Calculated properties

crystal & symmetry & system & theory & result \\
\hline
orthorhombic V$_2$SiO$_4$ & Pnma & - & r²SCAN & density ρ 4.22 g/cm³; formation energy ΔE$_{cp}$ relative to the most competing phases 52 meV/atom; cohesive energy 6.19 eV/atom \\
GeP & - & atomically thin sheet & HSE06+D3 & theoretical band gap E$_g$ 2.09 eV \\
cubic ZnBe$_3$Te$_4$ (zinc beryllium telluride) & P$\bar{4}$3m & beryllium monovacancy & r²SCAN with HSE06 band edges & acceptor ionization energy (−1/0) 0.42 eV; (−1/0) CTL below the CBM 2.29 eV; (−2/−1) CTL above the VBM 0.82 eV; (−2/−1) CTL below the CBM 1.89 eV \\
BaSrAl4O8 & Imm2 & - & r²SCAN & F$_{vib}$(50 K) 78 meV/atom; F$_{vib}$(100 K) 77 meV/atom; F$_{vib}$(200 K) 68 meV/atom; F$_{vib}$(298 K) 52 meV/atom; F$_{vib}$(600 K) -29 meV/atom; F$_{vib}$(1000 K) -189 meV/atom \\
trigonal Gd$_2$H$_2$IBr$_3$ & P3m1 & - & r²SCAN+rVV10 shifted to the HSE06 gap & n$_{⊥c}$ (λ = 589 nm) 2.17; RI at 589 nm (along c) 2.10 \\
triclinic Mo$_3$Hg$_2$I$_7$Cl & P$\bar{1}$ & - & r²SCAN+rVV10 & heat of formation -0.44 eV/atom \\
monoclinic Rb$_2$Tb$_2$NpS$_6$ (rubidium terbium neptunium sulfide) & C2/m & - & r²SCAN+rVV10 & first-neighbor distance r(Np–S) 2.70 Å; first-neighbor distance r(Tb–S) 2.75 Å; first-neighbor distance r(Rb–S) 3.33 Å \\
tetragonal MgHfCo$_2$ intermetallic & P4/mmm & - & r²SCAN & bare plasma frequency ω$_{pl}$ 2.77 eV; Fermi velocity v$_F$ (rms) 4.06 ×10⁵ m/s; bulk resistivity × electron mean free path 28.0 ×10⁻¹⁶ Ω m²; plasma frequency along the direction where it is lowest 1.90 eV; ħω_p (max) 3.12 eV; ρ × λ (best axis) 23.6 ×10⁻¹⁶ Ω m² \\